Computed values

LaSn₂Ge (P4/mmm)
functional: r2SCAN
La-site Vzz: 3.78 ×10²¹ V/m²
asymmetry parameter η of the La EFG tensor: 0.00
La quadrupolar coupling constant CQ (absolute value): 18.8 MHz
position of the highest-frequency peak in the lanthanum NQR spectrum: 4.03 MHz
Sn-site Vzz: 16.2 ×10²¹ V/m²
asymmetry parameter η of the Sn EFG tensor: 0.03

Pb₅SnCl₁₂ (C2/m)
functional: r2SCAN+rVV10
Sn-site Vzz: 5.30 ×10²¹ V/m²
asymmetry parameter η of the Sn EFG tensor: 0.01

Y6CuTe5 (C2/m)
functional: r2SCAN+rVV10
Cu-site Vzz: 1.06 ×10²¹ V/m²
asymmetry parameter η of the Cu EFG tensor: 0.75
Cu quadrupolar coupling constant CQ (absolute value): 5.65 MHz
position of the highest-frequency peak in the copper NQR spectrum: 3.08 MHz

LaRh3As (I4mm)
functional: r2SCAN
La-site Vzz: 1.40 ×10²¹ V/m²
asymmetry parameter η of the La EFG tensor: 0.00
La quadrupolar coupling constant CQ (absolute value): 6.99 MHz
position of the highest-frequency peak in the lanthanum NQR spectrum: 1.50 MHz
As-site Vzz: -8.65 ×10²¹ V/m²
asymmetry parameter η of the As EFG tensor: 0.00

Rh₅Cu₂GaB₂ (P4/mbm)
functional: r2SCAN
Cu-site Vzz: -0.75 ×10²¹ V/m²
asymmetry parameter η of the Cu EFG tensor: 0.41
Cu quadrupolar coupling constant CQ (absolute value): 3.99 MHz
position of the highest-frequency peak in the copper NQR spectrum: 2.05 MHz
Ga-site Vzz: 2.22 ×10²¹ V/m²
asymmetry parameter η of the Ga EFG tensor: 0.00

CsHgBeF₆ (C2)
functional: r2SCAN
Cs-site Vzz: 5.40 ×10²¹ V/m²
asymmetry parameter η of the Cs EFG tensor: 0.83
Cs quadrupolar coupling constant CQ (absolute value): 0.448 MHz
position of the highest-frequency peak in the cesium NQR spectrum: 0.089 MHz
Be-site Vzz: 0.146 ×10²¹ V/m²
asymmetry parameter η of the Be EFG tensor: 0.73

Am3TaO7 (Cmcm)
functional: r2SCAN
Ta-site Vzz: 24.9 ×10²¹ V/m²
asymmetry parameter η of the Ta EFG tensor: 0.56
Ta quadrupolar coupling constant CQ (absolute value): 1910 MHz
position of the highest-frequency peak in the tantalum NQR spectrum: 396 MHz

YNbGe (I4/mmm)
functional: r2SCAN
Ge-site Vzz: -0.65 ×10²¹ V/m²
asymmetry parameter η of the Ge EFG tensor: 0.00
Ge quadrupolar coupling constant CQ (absolute value): 3.08 MHz
position of the highest-frequency peak in the germanium NQR spectrum: 0.513 MHz

C14 Laves phase TaV₂
functional: r2SCAN
Ta-site Vzz: 4.41 ×10²¹ V/m²
asymmetry parameter η of the Ta EFG tensor: 0.00
Ta quadrupolar coupling constant CQ (absolute value): 338 MHz
position of the highest-frequency peak in the tantalum NQR spectrum: 72.5 MHz

Ba2Ca3Pt4 (P21/c)
functional: r2SCAN
Ba-site Vzz: -4.15 ×10²¹ V/m²
asymmetry parameter η of the Ba EFG tensor: 0.37
Ba quadrupolar coupling constant CQ (absolute value): 23.7 MHz
position of the highest-frequency peak in the barium NQR spectrum: 12.1 MHz

ScCu4ZnGa2 (R-3m)
functional: r2SCAN
Sc-site Vzz: -1.26 ×10²¹ V/m²
asymmetry parameter η of the Sc EFG tensor: 0.00
Sc quadrupolar coupling constant CQ (absolute value): 6.70 MHz
position of the highest-frequency peak in the scandium NQR spectrum: 1.43 MHz
Zn-site Vzz: 0.14 ×10²¹ V/m²
asymmetry parameter η of the Zn EFG tensor: 0.00

Cs₂OsI₂Cl₄ (I4/mmm)
functional: r2SCAN+rVV10
Cs-site Vzz: 3.50 ×10²¹ V/m²
Cs quadrupolar coupling constant CQ (absolute value): 0.290 MHz
position of the highest-frequency peak in the cesium NQR spectrum: 0.058 MHz
I-site Vzz: 58.1 ×10²¹ V/m²